Calculated properties

Mn2YO5 (Pbam) by r2SCAN+U -> u_rms(O) along a at 298 K 0.077 Å, O rms displacement from equilibrium along b, ⟨u_b²⟩^(1/2), at 298 K 0.071 Å, O c-axis RMS displacement at 298 K 0.065 Å
TaFeO4 (P2/c) by r2SCAN+U -> u_rms(Fe) along a at 298 K 0.065 Å, Fe rms displacement from equilibrium along b, ⟨u_b²⟩^(1/2), at 298 K 0.067 Å, Fe c-axis RMS displacement at 298 K 0.062 Å, u_rms(Ta) along a at 298 K 0.058 Å, Ta rms displacement from equilibrium along b, ⟨u_b²⟩^(1/2), at 298 K 0.056 Å, Ta c-axis RMS displacement at 298 K 0.054 Å
CrMgYS4 (Imma) by r²SCAN -> u_rms(Cr) along a at 298 K 0.082 Å, Cr rms displacement from equilibrium along b, ⟨u_b²⟩^(1/2), at 298 K 0.086 Å, Cr c-axis RMS displacement at 298 K 0.083 Å, u_rms(S) along a at 298 K 0.089 Å, S rms displacement from equilibrium along b, ⟨u_b²⟩^(1/2), at 298 K 0.097 Å, S c-axis RMS displacement at 298 K 0.092 Å
NiLa6Ge2S14 (P3) by r²SCAN -> La c-axis RMS displacement at 298 K 0.094 Å, La RMS displacement ⊥ c at 298 K 0.086 Å, Ni c-axis RMS displacement at 298 K 0.119 Å, Ni RMS displacement ⊥ c at 298 K 0.098 Å, Ge c-axis RMS displacement at 298 K 0.077 Å, Ge RMS displacement ⊥ c at 298 K 0.091 Å
InGa3N4 (Cm) by r²SCAN -> u_rms(In) along a at 298 K 0.065 Å, In rms displacement from equilibrium along b, ⟨u_b²⟩^(1/2), at 298 K 0.065 Å, In c-axis RMS displacement at 298 K 0.064 Å, u_rms(Ga) along a at 298 K 0.061 Å, Ga rms displacement from equilibrium along b, ⟨u_b²⟩^(1/2), at 298 K 0.061 Å, Ga c-axis RMS displacement at 298 K 0.061 Å
AlZr3N (Cmcm) by r²SCAN -> u_rms(Zr) along a at 298 K 0.059 Å, Zr rms displacement from equilibrium along b, ⟨u_b²⟩^(1/2), at 298 K 0.063 Å, Zr c-axis RMS displacement at 298 K 0.061 Å, u_rms(Al) along a at 298 K 0.086 Å, Al rms displacement from equilibrium along b, ⟨u_b²⟩^(1/2), at 298 K 0.071 Å, Al c-axis RMS displacement at 298 K 0.068 Å
ZnYCsSe3 (Cmcm) by r2SCAN+rVV10 -> u_rms(Zn) along a at 298 K 0.114 Å, Zn rms displacement from equilibrium along b, ⟨u_b²⟩^(1/2), at 298 K 0.132 Å, Zn c-axis RMS displacement at 298 K 0.101 Å, u_rms(Se) along a at 298 K 0.100 Å, Se rms displacement from equilibrium along b, ⟨u_b²⟩^(1/2), at 298 K 0.111 Å, Se c-axis RMS displacement at 298 K 0.101 Å
Mn2Ca3Si3O12 (I41/a) by r2SCAN+U -> O c-axis RMS displacement at 298 K 0.077 Å, O RMS displacement ⊥ c at 298 K 0.080 Å
AuKO (I4/mmm) by r²SCAN -> K c-axis RMS displacement at 298 K 0.126 Å, K RMS displacement ⊥ c at 298 K 0.132 Å, Au c-axis RMS displacement at 298 K 0.124 Å, Au RMS displacement ⊥ c at 298 K 0.107 Å, O c-axis RMS displacement at 298 K 0.139 Å, O RMS displacement ⊥ c at 298 K 0.112 Å
monoclinic Ga2CaO4 by r²SCAN -> u_rms(O) along a at 298 K 0.106 Å, O rms displacement from equilibrium along b, ⟨u_b²⟩^(1/2), at 298 K 0.100 Å, O c-axis RMS displacement at 298 K 0.099 Å
GdSeO3Cl (Pnma) by r²SCAN -> u_rms(Cl) along a at 298 K 0.135 Å, Cl rms displacement from equilibrium along b, ⟨u_b²⟩^(1/2), at 298 K 0.209 Å, Cl c-axis RMS displacement at 298 K 0.126 Å, u_rms(O) along a at 298 K 0.145 Å, O rms displacement from equilibrium along b, ⟨u_b²⟩^(1/2), at 298 K 0.117 Å, O c-axis RMS displacement at 298 K 0.132 Å
PdBaS2 (Cmcm) by r2SCAN+rVV10 -> u_rms(Ba) along a at 298 K 0.122 Å, Ba rms displacement from equilibrium along b, ⟨u_b²⟩^(1/2), at 298 K 0.093 Å, Ba c-axis RMS displacement at 298 K 0.139 Å, u_rms(Pd) along a at 298 K 0.099 Å, Pd rms displacement from equilibrium along b, ⟨u_b²⟩^(1/2), at 298 K 0.110 Å, Pd c-axis RMS displacement at 298 K 0.092 Å
Ca3MnO4 (C2/m) by r2SCAN+U -> u_rms(Ca) along a at 298 K 0.070 Å, Ca rms displacement from equilibrium along b, ⟨u_b²⟩^(1/2), at 298 K 0.068 Å, Ca c-axis RMS displacement at 298 K 0.070 Å, u_rms(Mn) along a at 298 K 0.084 Å, Mn rms displacement from equilibrium along b, ⟨u_b²⟩^(1/2), at 298 K 0.093 Å, Mn c-axis RMS displacement at 298 K 0.088 Å
RbCs3Cl4 (Cmmm) by r2SCAN+rVV10 -> u_rms(Cl) along a at 298 K 0.185 Å, Cl rms displacement from equilibrium along b, ⟨u_b²⟩^(1/2), at 298 K 0.188 Å, Cl c-axis RMS displacement at 298 K 0.186 Å
RuPSe (P21/c) by r²SCAN -> u_rms(Se) along a at 298 K 0.057 Å, Se rms displacement from equilibrium along b, ⟨u_b²⟩^(1/2), at 298 K 0.055 Å, Se c-axis RMS displacement at 298 K 0.055 Å
AlZnON (Pmc21) by r²SCAN -> u_rms(Zn) along a at 298 K 0.083 Å, Zn rms displacement from equilibrium along b, ⟨u_b²⟩^(1/2), at 298 K 0.072 Å, Zn c-axis RMS displacement at 298 K 0.073 Å, u_rms(Al) along a at 298 K 0.061 Å, Al rms displacement from equilibrium along b, ⟨u_b²⟩^(1/2), at 298 K 0.062 Å, Al c-axis RMS displacement at 298 K 0.062 Å
Sm2BaS4 (Pnma) by r2SCAN+rVV10 -> u_rms(S) along a at 298 K 0.098 Å, S rms displacement from equilibrium along b, ⟨u_b²⟩^(1/2), at 298 K 0.087 Å, S c-axis RMS displacement at 298 K 0.095 Å
SnIn2CaO6 (R3) by r²SCAN -> O c-axis RMS displacement at 298 K 0.082 Å, O RMS displacement ⊥ c at 298 K 0.076 Å
ScAlIrO6 (P-31c) by r²SCAN -> Sc c-axis RMS displacement at 298 K 0.063 Å, Sc RMS displacement ⊥ c at 298 K 0.070 Å, Al c-axis RMS displacement at 298 K 0.071 Å, Al RMS displacement ⊥ c at 298 K 0.059 Å, Ir c-axis RMS displacement at 298 K 0.057 Å, Ir RMS displacement ⊥ c at 298 K 0.047 Å
SnIn4MgS8 (R3m) by r²SCAN -> S c-axis RMS displacement at 298 K 0.122 Å, S RMS displacement ⊥ c at 298 K 0.106 Å
SnHfO4 (Cmmm) by r²SCAN -> u_rms(Hf) along a at 298 K 0.065 Å, Hf rms displacement from equilibrium along b, ⟨u_b²⟩^(1/2), at 298 K 0.057 Å, Hf c-axis RMS displacement at 298 K 0.049 Å, u_rms(Sn) along a at 298 K 0.054 Å, Sn rms displacement from equilibrium along b, ⟨u_b²⟩^(1/2), at 298 K 0.060 Å, Sn c-axis RMS displacement at 298 K 0.048 Å
Fe4BaO7 (P63/m) by r2SCAN+U -> Ba c-axis RMS displacement at 298 K 0.082 Å, Ba RMS displacement ⊥ c at 298 K 0.097 Å, Fe c-axis RMS displacement at 298 K 0.070 Å, Fe RMS displacement ⊥ c at 298 K 0.068 Å, O c-axis RMS displacement at 298 K 0.087 Å, O RMS displacement ⊥ c at 298 K 0.086 Å
CdPb2Br6 (P-3) by r2SCAN+rVV10 -> Pb c-axis RMS displacement at 298 K 0.198 Å, Pb RMS displacement ⊥ c at 298 K 0.151 Å, Cd c-axis RMS displacement at 298 K 0.222 Å, Cd RMS displacement ⊥ c at 298 K 0.142 Å, Br c-axis RMS displacement at 298 K 0.179 Å, Br RMS displacement ⊥ c at 298 K 0.152 Å
V2Si2O7 (P-1) by r2SCAN+U -> u_rms(V) along a at 298 K 0.062 Å, V rms displacement from equilibrium along b, ⟨u_b²⟩^(1/2), at 298 K 0.058 Å, V c-axis RMS displacement at 298 K 0.065 Å, u_rms(Si) along a at 298 K 0.058 Å, Si rms displacement from equilibrium along b, ⟨u_b²⟩^(1/2), at 298 K 0.061 Å, Si c-axis RMS displacement at 298 K 0.067 Å
LiRbSO4 (P21/c) by r²SCAN -> u_rms(Rb) along a at 298 K 0.154 Å, Rb rms displacement from equilibrium along b, ⟨u_b²⟩^(1/2), at 298 K 0.136 Å, Rb c-axis RMS displacement at 298 K 0.159 Å, u_rms(Li) along a at 298 K 0.131 Å, Li rms displacement from equilibrium along b, ⟨u_b²⟩^(1/2), at 298 K 0.132 Å, Li c-axis RMS displacement at 298 K 0.130 Å
hexagonal LiAl2O6H6Cl by r2SCAN+rVV10 -> Li c-axis RMS displacement at 298 K 0.169 Å, Li RMS displacement ⊥ c at 298 K 0.102 Å, Al c-axis RMS displacement at 298 K 0.114 Å, Al RMS displacement ⊥ c at 298 K 0.070 Å, O c-axis RMS displacement at 298 K 0.115 Å, O RMS displacement ⊥ c at 298 K 0.086 Å
Mo3Lu2O12 (C2/c) by r²SCAN -> u_rms(Lu) along a at 298 K 0.072 Å, Lu rms displacement from equilibrium along b, ⟨u_b²⟩^(1/2), at 298 K 0.074 Å, Lu c-axis RMS displacement at 298 K 0.072 Å, u_rms(Mo) along a at 298 K 0.071 Å, Mo rms displacement from equilibrium along b, ⟨u_b²⟩^(1/2), at 298 K 0.080 Å, Mo c-axis RMS displacement at 298 K 0.085 Å